| formula | space group | method | result | expt. |
|---|---|---|---|---|
| Al3 Hf2 Sc3 | Immm, no. 71 | r2SCAN meta-GGA | energy above hull 86 meV/atom; cohesive energy 4.77 eV/atom; states at Fermi level 0.55 per eV per atom; unenhanced Sommerfeld coefficient 10.48 mJ/(mol K²); density 5.88 g/cm³; formation energy with spin-orbit coupling -0.323 eV/atom | - |
| zirconium thallium carbide MAX phase (Zr2TlC) | - | r2SCAN meta-GGA | energy above hull 0.0 meV/atom; cohesive energy 6.02 eV/atom; states at Fermi level 0.28 per eV per atom; unenhanced Sommerfeld coefficient 2.64 mJ/(mol K²); density 8.93 g/cm³; formation energy with spin-orbit coupling -0.777 eV/atom | density 9.17 g/cm³ (M2AX (211 MAX phase), theoretical density from lattice parameters) |
| F8 K1 Sr1 Zn2 | I-4, no. 82 | r2SCAN meta-GGA | energy above hull 95 meV/atom; cohesive energy 3.86 eV/atom; states at Fermi level 0.69 per eV per atom; unenhanced Sommerfeld coefficient 19.6 mJ/(mol K²); density 3.76 g/cm³ | - |
| Ge1 La4 Pd12 | Im-3m, no. 229 | r2SCAN meta-GGA | energy above hull 0.0 meV/atom; cohesive energy 4.90 eV/atom; states at Fermi level 0.27 per eV per atom; unenhanced Sommerfeld coefficient 10.7 mJ/(mol K²); density 9.93 g/cm³ | - |
| Ga6 Hf1 Ta1 | P4/mmm, no. 123 | r2SCAN meta-GGA | energy above hull 0.0 meV/atom; cohesive energy 4.23 eV/atom; states at Fermi level 0.15 per eV per atom; unenhanced Sommerfeld coefficient 2.88 mJ/(mol K²); density 10.01 g/cm³; formation energy with spin-orbit coupling -0.313 eV/atom | - |
| Ge4 Mo3 Zr2 | P21/c, no. 14 | r2SCAN meta-GGA | energy above hull 0.0 meV/atom; cohesive energy 5.35 eV/atom; states at Fermi level 0.63 per eV per atom; unenhanced Sommerfeld coefficient 13.41 mJ/(mol K²); density 8.45 g/cm³ | - |
| Au11 Ni1 Sr1 | C2/m, no. 12 | r2SCAN meta-GGA | energy above hull 24 meV/atom; cohesive energy 3.59 eV/atom; states at Fermi level 0.32 per eV per atom; unenhanced Sommerfeld coefficient 9.8 mJ/(mol K²); density 15.75 g/cm³; formation energy with spin-orbit coupling -0.200 eV/atom | - |
| CeMn2Al10 | Cmcm | r2SCAN meta-GGA | energy above hull 0.0 meV/atom; cohesive energy 3.86 eV/atom; states at Fermi level 0.52 per eV per atom; unenhanced Sommerfeld coefficient 15.9 mJ/(mol K²); density 4.08 g/cm³ | - |
| Am1 Se3 Tl3 | P21/m, no. 11 | r2SCAN+rVV10 | energy above hull 18 meV/atom; cohesive energy 3.47 eV/atom; states at Fermi level 0.38 per eV per atom; unenhanced Sommerfeld coefficient 6.30 mJ/(mol K²); density 8.06 g/cm³; formation energy with spin-orbit coupling -0.899 eV/atom | - |
| Ba4 Pd1 Sn1 | C2/c, no. 15 | r2SCAN meta-GGA | energy above hull 86 meV/atom; cohesive energy 3.11 eV/atom; states at Fermi level 0.67 per eV per atom; unenhanced Sommerfeld coefficient 9.54 mJ/(mol K²); density 4.84 g/cm³; formation energy with spin-orbit coupling -0.524 eV/atom | - |
| Ce1 Na3 Se6 Sn2 | C2/m, no. 12 | r2SCAN+rVV10 | energy above hull 41 meV/atom; cohesive energy 3.74 eV/atom; states at Fermi level 0.45 per eV per atom; unenhanced Sommerfeld coefficient 12.6 mJ/(mol K²); density 4.95 g/cm³; formation energy with spin-orbit coupling -1.161 eV/atom | - |
| Ce6 Os2 Pb1 | C2/m, no. 12 | r2SCAN meta-GGA | energy above hull 20 meV/atom; cohesive energy 5.09 eV/atom; states at Fermi level 1.73 per eV per atom; unenhanced Sommerfeld coefficient 36.63 mJ/(mol K²); density 10.16 g/cm³; formation energy with spin-orbit coupling -0.319 eV/atom | - |
| Am2Ge | P-62m | r2SCAN meta-GGA | energy above hull 12 meV/atom; cohesive energy 3.44 eV/atom; states at Fermi level 0.81 per eV per atom; unenhanced Sommerfeld coefficient 5.73 mJ/(mol K²); density 11.34 g/cm³; formation energy with spin-orbit coupling -0.644 eV/atom | - |
| Ag1 Ca2 Ga1 | Amm2, no. 38 | r2SCAN meta-GGA | energy above hull 46 meV/atom; cohesive energy 2.84 eV/atom; states at Fermi level 0.83 per eV per atom; unenhanced Sommerfeld coefficient 7.80 mJ/(mol K²); density 4.06 g/cm³ | - |
| ordered Mg0.5Zn0.5Au | P63/mmc, no. 194 | r2SCAN meta-GGA | energy above hull 0.0 meV/atom; cohesive energy 2.94 eV/atom; states at Fermi level 0.34 per eV per atom; unenhanced Sommerfeld coefficient 1.62 mJ/(mol K²); density 11.25 g/cm³; formation energy with spin-orbit coupling -0.450 eV/atom | - |
| La5 Sc2 Y5 | C2/m, no. 12 | r2SCAN meta-GGA | energy above hull 68 meV/atom; cohesive energy 3.96 eV/atom; states at Fermi level 1.08 per eV per atom; unenhanced Sommerfeld coefficient 30.5 mJ/(mol K²); density 5.01 g/cm³ | - |
| Ni5 Sr2 Zn5 | Pmmm, no. 47 | r2SCAN meta-GGA | energy above hull 35 meV/atom; cohesive energy 3.05 eV/atom; states at Fermi level 0.44 per eV per atom; unenhanced Sommerfeld coefficient 12.4 mJ/(mol K²); density 6.99 g/cm³ | - |
| In2 La2 Sn1 | Cmcm, no. 63 | r2SCAN meta-GGA | energy above hull 26 meV/atom; cohesive energy 3.93 eV/atom; states at Fermi level 0.50 per eV per atom; unenhanced Sommerfeld coefficient 5.85 mJ/(mol K²); density 6.72 g/cm³; formation energy with spin-orbit coupling -0.757 eV/atom | - |
| B1 S3 Sc4 | Cmmm, no. 65 | r2SCAN meta-GGA | energy above hull 21 meV/atom; cohesive energy 5.68 eV/atom; states at Fermi level 0.23 per eV per atom; unenhanced Sommerfeld coefficient 4.40 mJ/(mol K²); density 3.47 g/cm³ | - |
| Ca2Mg3Ag | P63/mmc | r2SCAN meta-GGA | energy above hull 20 meV/atom; cohesive energy 2.21 eV/atom; states at Fermi level 0.66 per eV per atom; unenhanced Sommerfeld coefficient 9.30 mJ/(mol K²); density 2.78 g/cm³ | - |
| Be1 Co1 Pt4 | P4/mmm, no. 123 | r2SCAN meta-GGA | energy above hull 4 meV/atom; cohesive energy 5.57 eV/atom; states at Fermi level 0.58 per eV per atom; unenhanced Sommerfeld coefficient 8.16 mJ/(mol K²); density 17.61 g/cm³; formation energy with spin-orbit coupling -0.342 eV/atom | - |
| Ca2 Pd1 Si1 | R3m, no. 160 | r2SCAN+rVV10 | energy above hull 101 meV/atom; cohesive energy 4.04 eV/atom; states at Fermi level 0.58 per eV per atom; unenhanced Sommerfeld coefficient 5.52 mJ/(mol K²); density 3.13 g/cm³ | - |
| Bi8 Cu3 La4 | P-4m2, no. 115 | r2SCAN+rVV10 | energy above hull 13 meV/atom; cohesive energy 4.01 eV/atom; states at Fermi level 0.37 per eV per atom; unenhanced Sommerfeld coefficient 12.9 mJ/(mol K²); density 9.61 g/cm³; formation energy with spin-orbit coupling -0.693 eV/atom | - |
| Co6 Ir1 Rh1 | P-6m2, no. 187 | r2SCAN meta-GGA | energy above hull 14 meV/atom; cohesive energy 5.11 eV/atom; states at Fermi level 0.72 per eV per atom; unenhanced Sommerfeld coefficient 13.60 mJ/(mol K²); density 11.49 g/cm³; formation energy with spin-orbit coupling 0.004 eV/atom | - |
| Ag1 Ba1 Sn2 Zn1 | I-4m2, no. 119 | r2SCAN meta-GGA | energy above hull 9 meV/atom; cohesive energy 3.02 eV/atom; states at Fermi level 0.32 per eV per atom; unenhanced Sommerfeld coefficient 3.75 mJ/(mol K²); density 6.87 g/cm³; formation energy with spin-orbit coupling -0.441 eV/atom | - |
| Cu1 Ni4 Rh4 | I4/mmm, no. 139 | r2SCAN meta-GGA | energy above hull 35 meV/atom; cohesive energy 4.89 eV/atom; states at Fermi level 1.00 per eV per atom; unenhanced Sommerfeld coefficient 21.15 mJ/(mol K²); density 10.62 g/cm³ | - |
| Zr6TiAl5 | Immm | r2SCAN meta-GGA | energy above hull 91 meV/atom; cohesive energy 5.13 eV/atom; states at Fermi level 0.69 per eV per atom; unenhanced Sommerfeld coefficient 19.4 mJ/(mol K²); density 5.20 g/cm³ | - |
| ScZr2Cu | P4mm | r2SCAN meta-GGA | energy above hull 49 meV/atom; cohesive energy 4.91 eV/atom; states at Fermi level 0.77 per eV per atom; unenhanced Sommerfeld coefficient 7.28 mJ/(mol K²); density 5.92 g/cm³ | - |
| Au2 Pd1 Sb6 | P-31m, no. 162 | r2SCAN+rVV10 | energy above hull 68 meV/atom; cohesive energy 3.29 eV/atom; states at Fermi level 0.37 per eV per atom; unenhanced Sommerfeld coefficient 7.83 mJ/(mol K²); density 8.94 g/cm³; formation energy with spin-orbit coupling -0.098 eV/atom | - |
| Ag3 Al4 Ba2 In1 | P-4m2, no. 115 | r2SCAN meta-GGA | energy above hull 95 meV/atom; cohesive energy 3.21 eV/atom; states at Fermi level 0.51 per eV per atom; unenhanced Sommerfeld coefficient 12.0 mJ/(mol K²); density 5.62 g/cm³ | - |
| Au1 Ca1 Mg1 Zn1 | F-43m, no. 216 | r2SCAN meta-GGA | energy above hull 125 meV/atom; cohesive energy 2.60 eV/atom; states at Fermi level 0.48 per eV per atom; unenhanced Sommerfeld coefficient 4.56 mJ/(mol K²); density 6.59 g/cm³; formation energy with spin-orbit coupling -0.436 eV/atom | - |
| Pd1 Sc2 | P-62m, no. 189 | r2SCAN meta-GGA | energy above hull 66 meV/atom; cohesive energy 4.65 eV/atom; states at Fermi level 1.19 per eV per atom; unenhanced Sommerfeld coefficient 8.46 mJ/(mol K²); density 5.25 g/cm³ | - |